Computed values

## RuPdSb (F-43m)
MS1 results
unit cell volume: 218.7 Å³
number of formula units Z: 4
volume per atom: 18.23 Å³

## GeSi2N4 (Pm)
DFT-PBEsol results
volume of the conventional unit cell (14 atoms): 155.0 Å³
volume per atom: 11.07 Å³

## Sc2SeTe2 (R-3m)
rVV10 results
volume of the unit cell (hexagonal axes): 420.7 Å³
number of atoms in the cell: 15

## Ag6InSi (P4/mmm)
PET-OMat-S (machine-learned potential) results
unit cell volume: 144.2 Å³
number of formula units Z: 1
volume per atom: 18.03 Å³

## HfSSe (P3m1)
DFT (LDA) results
cell volume V: 65.42 Å³
number of atoms in the cell: 3

## Na2PbGeSe4 (Cm)
hybrid DFT (HSE06) results
volume of the unit cell: 411.0 Å³
number of formula units Z: 2

## Cd2SiS4 (I-42m)
DFT (r2SCAN) results
cell volume V (14 atoms): 346.1 Å³
volume per atom: 24.72 Å³

## In4AlP3As2 (Imm2)
PET-OMAD-S (machine-learned potential) results
cell volume V: 506.5 Å³
number of formula units Z: 2
volume per atom: 25.33 Å³

## CdO (Fm-3m)
LDA+U results
volume of the conventional unit cell: 100.9 Å³
number of atoms in the cell: 8

## ZrSn3S6Te2 (P3m1)
r2SCAN+D3(BJ)+SOC results
conventional cell volume: 300.4 Å³
number of formula units Z: 1
volume per atom: 25.03 Å³

## Sr3Mg3Sn2O (P1)
DFT-PBEsol results
cell volume: 230.5 Å³
number of formula units Z: 1

## V2WSi6 (C222)
DFT (r2SCAN) results
cell volume: 230.6 Å³
number of atoms in the cell: 18

## PtRhB2 (I-4m2)
PET-MAD-S 1.6 (machine-learned potential) results
unit cell volume (Z = 2): 106.6 Å³

## PtCu2Be8Zn (R3m)
DFT (r2SCAN) results
volume of the unit cell (hexagonal axes, 36 atoms): 334.8 Å³

## Al4PSb3 (Pmm2)
DFT-PBEsol results
volume of the unit cell: 214.5 Å³
number of formula units Z: 1

## As2S2Te (I41md)
DFT-PBEsol results
remark: doubtful
unit cell volume: 541.0 Å³
number of atoms in the cell: 20

## CdZn4Se2Te3 (R3m)
r2SCAN+D4 results
volume of the unit cell (hexagonal axes): 811.5 Å³
number of formula units Z: 3

## Hf2Ga (I4/mcm)
r2SCAN+rVV10 results
unit cell volume (12 atoms): 232.4 Å³

## MgCdTe2 (P-4m2)
PET-OMAD-S (machine-learned potential) results
volume of the unit cell (4 atoms): 135.1 Å³

## InGaN2 (Pna21)
GFN1-xTB (tight binding) results
unit cell volume: 237.8 Å³
number of atoms in the cell: 16

## TiNbCu4 (Immm)
DFT (r2SCAN) results
volume of the conventional unit cell: 158.6 Å³
number of formula units Z: 2

## MoCo3Ni4 (I4/mmm)
DFT (r2SCAN) results
conventional cell volume: 178.9 Å³
number of atoms in the cell: 16

## Rb2ZrI3Br3 (R-3m)
hybrid DFT (HSE06) results
cell volume (hexagonal axes, Z = 6): 2242 Å³

## CrZrS2Br2 (Pmm2)
r2SCAN+rVV10 results
conventional cell volume (6 atoms): 140.1 Å³